First-principles data

At the r2SCAN+U level, Cu3NiF6 [P-1] shows an elastic constant (C45) of 4.2 GPa, an elastic constant (C46) of 2.6 GPa and an elastic constant (C56) of -3.4 GPa.
At the r²SCAN level, NiPt2S4 [Fd-3m] shows an elastic constant (C11) of 227 GPa, an elastic constant (C12) of 86.3 GPa and an elastic constant (C44) of 57.5 GPa.